First-principles data

La$_2$N (space group P$\bar{3}$m1) by r²SCAN+rVV10 → unit-cell volume 77.85 Å³, number of formula units Z 1, volume per atom 25.95 Å³
Cu2MgSi2O6 (space group R-3) by PBE → unit-cell volume (hexagonal axes) 403.8 Å³, number of formula units Z 3
V4Cu3Ni (space group Fmm2) by r²SCAN → unit-cell volume (32 atoms) 387.9 Å³
HfSe$_2$ (hafnium(IV) selenide) (space group Pnma) by rev-vdW-DF2 → unit-cell volume 245.7 Å³, number of formula units Z 4
TiPt4Al (space group F-43m) by EAM (force field) → unit-cell volume 392.2 Å³, number of atoms in the cell 24, volume per atom 16.34 Å³
RbCsS (space group P4$_2$/mmc) by r²SCAN → unit-cell volume 255.1 Å³, number of atoms in the cell 6
PdV$_2$SrS$_8$ (space group P$\bar{3}$) by PBEsol → unit-cell volume (12 atoms) 247.2 Å³
AlWO4 (space group Cmmm) by MACE-MPA-0 (machine-learned potential) (remark: doubtful: it relaxed to a cell whose proportions differ from the given one's by over 8%) → unit-cell volume 127.7 Å³, number of formula units Z 2
ZrRb$_2$ClI$_4$Br (space group I4mm) by mBEEF → unit-cell volume (Z = 2) 760.1 Å³, volume per atom 42.23 Å³
Ti$_2$Co$_3$Nb (space group P4/mmm) by PBEsol → unit-cell volume 77.31 Å³, number of formula units Z 1
Sn (space group Cmcm) by PET-MAD-S 1.6 (machine-learned potential) → unit-cell volume (8 atoms) 284.3 Å³
Ga$_2$RuNi$_6$Mn$_3$Sc$_6$ (space group C2/m) by r²SCAN → unit-cell volume 533.9 Å³, number of formula units Z 2, volume per atom 14.83 Å³